{"compound": "monoclinic Sr2Mg3Cu2(20-1)", "space_group": "C2/m", "system": "terminated by half a plane of Sr, with Mg beneath", "method": "r2SCAN meta-GGA", "work function φ [eV]": 2.45}
{"compound": "tetragonal Sc4Cu3Ga16", "space_group": "P4/mmm", "method": "r2SCAN meta-GGA", "reflectivity for light of wavelength 450 nm [%]": 66, "reflectivity for light of wavelength 550 nm [%]": 67, "reflectivity for light of wavelength 633 nm [%]": 66, "reflectivity for light of wavelength 650 nm [%]": 66}
{"compound": "monoclinic Cd2Zn3S5", "space_group": "Cm", "system": "neutral Cd vacancy (site 1 of 2), cell size N_atoms = 30", "method": "r2SCAN meta-GGA", "mean outward relaxation of the nearest neighbours around the defect [Å]": -0.130, "maximum atomic displacement in the host lattice [Å]": 0.218}
{"compound": "C5H7AgO2", "space_group": "P21/c", "method": "r2SCAN+rVV10 shifted to the HSE06 gap", "photon energy at which the direct absorption coefficient reaches 1 μm⁻¹ [eV]": 3.98, "calculated absorption onset energy minus bandgap [eV]": 0.07, "photon energy at which the direct absorption coefficient reaches 10 μm⁻¹ [eV]": 4.06, "direct contribution to the absorption coefficient at 589 nm [per μm]": 0.00, "η_max of an ideal 0.5 μm thick solar cell (direct transitions only) [%]": 0.0}
{"compound": "SnF4 (001)/BaMoO4 (001)", "method": "r2SCAN+rVV10 with HSE06 band edges", "VBO (film − the substrate) [eV]": -4.50, "CBO (film − the substrate) [eV]": -4.48}
{"compound": "amorphous Si87Al13 oxynitride with 22% N", "method": "r2SCAN+rVV10", "remark": "a learned potential made the glass; this method failed its lab check; its conductivities tend to be low", "kAF (T = 600 K) [W/(m K)]": 1.23}
{"compound": "orthorhombic YNbO4", "space_group": "Cmmm", "method": "r2SCAN meta-GGA", "formation energy [eV atom⁻¹]": -3.35}
{"compound": "orthorhombic FeCm3O6", "space_group": "Cmc21", "method": "r2SCAN+U", "net magnetic moment [μB per formula unit]": 0.00}
{"compound": "Ag2Ga2Se3S", "space_group": "C2", "system": "at 300 K", "method": "r2SCAN meta-GGA", "100 × F_cubic/F_harmonic at classical thermal displacements": 22, "four-phonon scattering as a percentage of all scattering of heat-carrying phonons": 36, "coherences' conductivity κC as a percentage of total lattice thermal conductivity": 22}
{"compound": "rhombohedral CdIn4P4S", "space_group": "R3m", "method": "r2SCAN+rVV10", "E_above_hull [meV atom⁻¹]": 8, "energy of cohesion [eV atom⁻¹]": 3.35, "ρ_calc [g/cc]": 4.75}
{"compound": "KNp(SO4)2", "space_group": "P-1", "method": "r2SCAN and HSE06", "static dielectric constant": 8.6}
{"compound": "monoclinic Ag2SnTe2", "space_group": "C2/c", "method": "r2SCAN+rVV10", "electric field gradient (EFG) Vzz at silver nuclei [×10²¹ V/m²]": 11.8, "asymmetry parameter η of the Ag EFG tensor": 0.51, "electric field gradient (EFG) Vzz at tin nuclei [×10²¹ V/m²]": -6.90, "asymmetry parameter η of the Sn EFG tensor": 0.70}
{"compound": "CsEuS2", "space_group": "P63/mmc", "method": "r2SCAN+rVV10", "maximum ρλ over the transport axes [×10⁻¹⁶ Ω m²]": 283, "current spin polarization [%]": 100}
{"compound": "ZrNb5C6", "space_group": "C2/m", "system": "(131) surface", "method": "r2SCAN meta-GGA", "work function φ [eV]": 3.48}
{"compound": "monoclinic Al2Ge2O7", "space_group": "C2/c", "method": "GW (G0W0@r2SCAN)", "calculated bandgap energy [eV]": 7.01}
{"compound": "monoclinic ZnMn2O4", "space_group": "Cm", "method": "r2SCAN+U", "formation energy [eV atom⁻¹]": -1.92, "lab value": "ZnMn2O4 (hetaerolite, I41/amd): formation enthalpy = -1337 kJ/mol (298.15 K)"}
{"compound": "tetragonal TiFeGa2", "space_group": "P4/mmm", "method": "r2SCAN meta-GGA", "N(EF) [per eV per atom]": 0.27}
{"compound": "Ta3Rh2Pt3", "space_group": "Immm", "method": "r2SCAN meta-GGA", "remark": "metallic, and in good metals electrons carry most of the heat", "B/G": 2.33, "longitudinal wave speed cL [km/s]": 4.83, "speed of sound (transverse waves) [km/s]": 2.52, "average sound velocity [km/s]": 2.82, "Debye temperature θD [K]": 336, "κL,min [W/(m K)]": 0.88}
{"compound": "Sb (0001) on a cubic LaAlO3 (110) substrate", "method": "r2SCAN+rVV10", "closest atomic contact across the interface [Å]": 3.12, "interface dipole Δ [eV]": 0.04}
{"compound": "Cu5V2O10", "space_group": "P21/c", "method": "r2SCAN meta-GGA", "E_above_hull [meV atom⁻¹]": 14, "energy of cohesion [eV atom⁻¹]": 4.85, "ρ_calc [g/cc]": 4.83, "lab value": "density = 4.96 g/cm³ (stoiberite, calculated from X-ray cell)"}
{"compound": "BaSb", "space_group": "P-62m", "method": "r2SCAN+rVV10 shifted to the HSE06 gap", "calculated absorption onset energy minus bandgap [eV]": 0.89, "photon energy at which the direct absorption coefficient reaches 10 μm⁻¹ [eV]": 1.88, "η_max of an ideal 0.5 μm thick solar cell (direct transitions only) [%]": 10.6}
{"compound": "tetragonal MnNi2CuN", "space_group": "P4/mmm", "method": "HSE06 hybrid DFT", "remark": "not the ground state", "DOS within ~0.2 eV of EF [states/eV per atom]": 0.153, "spin polarisation near the Fermi level [%]": -29.63, "largest local spin magnetic moment μ_spin [μB]": 3.662}
{"compound": "YAg2ScS4", "space_group": "P2/m", "method": "r2SCAN meta-GGA", "electric field gradient (EFG) Vzz at yttrium nuclei [×10²¹ V/m²]": 2.88, "asymmetry parameter η of the Y EFG tensor": 0.27, "electric field gradient (EFG) Vzz at scandium nuclei [×10²¹ V/m²]": 1.04, "asymmetry parameter η of the Sc EFG tensor": 0.76, "magnitude of the Sc quadrupole coupling constant [MHz]": 5.53, "highest Sc NQR frequency [MHz]": 1.11}
{"compound": "SrMg(SO4)2", "space_group": "R-3", "method": "r2SCAN meta-GGA", "ω_max [cm-1]": 1225, "highest LO phonon frequency at Γ [cm-1]": 1224, "phonon band centre [cm-1]": 497, "TD derived from the average phonon frequency [K]": 953, "largest phonon DOS gap [cm-1]": 341, "ZPE [meV atom⁻¹]": 92.4}
{"compound": "tetragonal BaLaV2O5", "space_group": "P4/mmm", "method": "PBEsol+SOC", "calculated bandgap energy [eV]": 0.00}
{"compound": "tetragonal Mn2FeGa", "space_group": "P4/mmm", "method": "PBEsol+DMFT", "largest lasting magnetic moment of any d shell in the paramagnetic regime [μB]": 2.074, "max. instantaneous d moment [μB]": 2.733}
{"compound": "monoclinic CsRb7Te4", "space_group": "Pm", "method": "r2SCAN meta-GGA", "mean bond length at the Cs site for 4-fold coordination [Å]": 3.716, "mean bond length at the Rb site for 4-fold coordination [Å]": 3.775}
{"compound": "triclinic C2H18N8O8P2", "space_group": "P-1", "system": "free holes", "method": "r2SCAN with spin–orbit coupling", "peak thermoelectric power factor per relaxation time at 300 K [×10¹⁰ W/(m K² s)]": 7.5, "peak thermoelectric power factor per relaxation time at 600 K [×10¹⁰ W/(m K² s)]": 12, "peak thermoelectric power factor per relaxation time at 900 K [×10¹⁰ W/(m K² s)]": 13}
{"compound": "triclinic NH4CuWSe4", "space_group": "P1", "method": "r2SCAN+rVV10", "average Bader volume of N [Å³]": 15.6, "average Bader volume of H [Å³]": 3.3, "average Bader volume of Cu [Å³]": 14.1, "average Bader volume of W [Å³]": 16.4, "average Bader volume of Se [Å³]": 32.8}
{"compound": "monoclinic La6CO5", "space_group": "C2/m", "method": "r2SCAN meta-GGA", "La 5d projected DOS at the Fermi level (states/eV per La atom)": 0.50, "La 4f projected DOS at the Fermi level (states/eV per La atom)": 0.11, "C 2p projected DOS at the Fermi level (states/eV per C atom)": 0.10, "O 2p projected DOS at the Fermi level (states/eV per O atom)": 0.038}
{"compound": "rhombohedral Fr2KGa3F12", "space_group": "R-3m", "method": "r2SCAN shifted to the HSE06 gap", "photon energy at which the direct absorption coefficient reaches 1 μm⁻¹ [eV]": 8.09, "calculated absorption onset energy minus bandgap [eV]": 0.22, "photon energy at which the direct absorption coefficient reaches 10 μm⁻¹ [eV]": 8.89, "direct contribution to the absorption coefficient at 589 nm [per μm]": 0.00, "η_max of an ideal 0.5 μm thick solar cell (direct transitions only) [%]": 0.0}
{"compound": "MnSn2TaO8", "space_group": "Immm", "method": "HSE06 hybrid DFT", "calculated bandgap energy [eV]": 2.21}